DFT results

IrSr₂Si₃ in Fmmm | r2SCAN | DOS(E_F) (with SOC) 0.40 per eV per atom
C₂H₅N₃NaO₄PS in P1̄ | r2SCAN+rVV10 | elastic constant C44 9.2 GPa | elastic constant C55 6.7 GPa | elastic constant C66 14.2 GPa | elastic constant C14 4.2 GPa | elastic constant C15 -2.0 GPa | elastic constant C16 -7.7 GPa
(010) C₈H₁₂Li₂N₂O₁₃ surface in P2₁/m, terminated by 2 H, with C₂HO₂ beneath | r2SCAN+rVV10 | specific surface energy 0.40 J/m^2
Zn₄RbP₃ in P4/mmm | HSE06+SOC | thermopower of the undoped material at 600 K assuming DOS-proportional scattering -812 μV K⁻¹ | thermopower of the undoped material at 900 K assuming DOS-proportional scattering -560 μV K⁻¹